[HSE06+SOC] CaO6Pt3 (Cmmm): undoped Seebeck coefficient with scattering by density of states (600 K) = 599 μV/K, undoped Seebeck coefficient with scattering by density of states (900 K) = 532 μV/K
[r2SCAN+SOC] BaCu2SnSe4 (Ama2) (remark: The undoped crystal's own electrons and holes change the coefficient by 10 μV/K or more up to 10¹⁹ per cm³ at 900 K, and the second set's often at heavier doping and lower temperature too. Those values, of which some even have their sign reversed, hang on the gap, and on giving electrons and holes the same relaxation time. r2SCAN usually makes a gap too narrow): undoped Seebeck coefficient with scattering by density of states (600 K) = -634 μV/K, undoped Seebeck coefficient with scattering by density of states (900 K) = -416 μV/K
[HSE06+SOC] As2Ba5O2 (Ima2): undoped Seebeck coefficient with scattering by density of states (900 K) = -914 μV/K
[HSE06+SOC] As2Be2Ca (P-3m1): undoped Seebeck coefficient with scattering by density of states (600 K) = 860 μV/K, undoped Seebeck coefficient with scattering by density of states (900 K) = 546 μV/K
[r2SCAN+SOC] Ba2BiO4 (P1) (remark: The undoped crystal's own electrons and holes change the coefficient by 10 μV/K or more up to 10¹⁹ per cm³ at 300 K, up to 10²⁰ at 600 K and up to 10²⁰ at 900 K, and the second set's often at heavier doping and lower temperature too. Those values, of which some even have their sign reversed, hang on the gap, and on giving electrons and holes the same relaxation time. r2SCAN usually makes a gap too narrow. HSE06 gives these bands a gap of 0.59 eV): undoped Seebeck coefficient with scattering by density of states (300 K) = -162 μV/K, undoped Seebeck coefficient with scattering by density of states (600 K) = -90 μV/K, undoped Seebeck coefficient with scattering by density of states (900 K) = -75 μV/K
[HSE06+SOC] AgAlS4Sn (Imma): undoped Seebeck coefficient with scattering by density of states (900 K) = -734 μV/K
[r2SCAN+SOC] CdCu2Se2SiTe2 (Fmm2) (remark: The undoped crystal's own electrons and holes change the coefficient by 10 μV/K or more up to 10¹⁸ per cm³ at 600 K and up to 10¹⁹ at 900 K, and the second set's often at heavier doping and lower temperature too. Those values, of which some even have their sign reversed, hang on the gap, and on giving electrons and holes the same relaxation time. r2SCAN usually makes a gap too narrow. HSE06 gives these bands a gap of 1.08 eV): undoped Seebeck coefficient with scattering by density of states (300 K) = -804 μV/K, undoped Seebeck coefficient with scattering by density of states (600 K) = -435 μV/K, undoped Seebeck coefficient with scattering by density of states (900 K) = -310 μV/K
[r2SCAN+SOC] LaTeF (P63/mmc) (remark: The undoped crystal's own electrons and holes change the coefficient by 10 μV/K or more up to 10¹⁸ per cm³ at 900 K, and the second set's often at heavier doping and lower temperature too. Those values hang on the gap, and on giving electrons and holes the same relaxation time. r2SCAN usually makes a gap too narrow. HSE06 gives these bands a gap of 1.36 eV): undoped Seebeck coefficient with scattering by density of states (600 K) = -469 μV/K, undoped Seebeck coefficient with scattering by density of states (900 K) = -362 μV/K
[HSE06+SOC] AsSe2 (C2/m): undoped Seebeck coefficient with scattering by density of states (600 K) = 262 μV/K, undoped Seebeck coefficient with scattering by density of states (900 K) = 226 μV/K
[HSE06+SOC] Ag2PdS (Cmcm): undoped Seebeck coefficient with scattering by density of states (300 K) = 8 μV/K, undoped Seebeck coefficient with scattering by density of states (600 K) = 12 μV/K, undoped Seebeck coefficient with scattering by density of states (900 K) = 13 μV/K
[r2SCAN+SOC] CaCuSe3Y (Cmcm): undoped Seebeck coefficient with scattering by density of states (600 K) = -468 μV/K, undoped Seebeck coefficient with scattering by density of states (900 K) = -457 μV/K
[r2SCAN+SOC] TlI-type tin monosulfide (remark: The undoped crystal's own electrons and holes change the coefficient by 10 μV/K or more up to 10¹⁸ per cm³ at 600 K and up to 10¹⁹ at 900 K, and the second set's often at heavier doping and lower temperature too. Those values hang on the gap, and on giving electrons and holes the same relaxation time. r2SCAN usually makes a gap too narrow. HSE06 gives these bands a gap of 0.55 eV): undoped Seebeck coefficient with scattering by density of states (300 K) = 278 μV/K, undoped Seebeck coefficient with scattering by density of states (600 K) = 96 μV/K, undoped Seebeck coefficient with scattering by density of states (900 K) = 20 μV/K
[HSE06+SOC] SnTe4Zr (Cmc21): undoped Seebeck coefficient with scattering by density of states (300 K) = 539 μV/K, undoped Seebeck coefficient with scattering by density of states (600 K) = 310 μV/K, undoped Seebeck coefficient with scattering by density of states (900 K) = 225 μV/K